At the r2SCAN+U level, a random substitutional alloy of GdTi0.5Al0.5O3 in Pnma, orthorhombic shows a mixing energy of 18.9 meV/atom, an interaction parameter of 0.378 eV per shared site, a net spin moment of 1.30 μB/atom, a density of 7.21 g/cm³ and a volume above Vegard's law of 0.7 %.
At the r2SCAN meta-GGA level, a random substitutional alloy of Sc5Si0.75Ga2.25 in P6_3/mcm, hexagonal shows a mixing energy of -7.9 meV/atom, an interaction parameter of -0.113 eV per shared site, a density of 4.06 g/cm³ and a volume above Vegard's law of -0.3 %.
According to r2SCAN meta-GGA, a random substitutional alloy of ScSi0.5Ga0.5 in Cmcm, orthorhombic has a mixing energy of -5.4 meV/atom, an interaction parameter of -0.043 eV per shared site, a net spin moment of 0.00 μB/atom, a density of 4.10 g/cm³ and a volume above Vegard's law of 0.0 %.
At the r2SCAN meta-GGA level, a random substitutional alloy of BaSrO (Ba fraction 0.246) in Fm-3m, cubic shows a mixing energy of 21.1 meV/atom, an interaction parameter of 0.227 eV per shared site, a density of 5.29 g/cm³ and a volume above Vegard's law of 0.3 %.
At the r2SCAN meta-GGA level, a random substitutional alloy of Hf0.5Y0.5IrGe in Pnma, orthorhombic shows a mixing energy of 20.8 meV/atom, an interaction parameter of 0.250 eV per shared site, a density of 12.59 g/cm³ and a volume above Vegard's law of 0.0 %.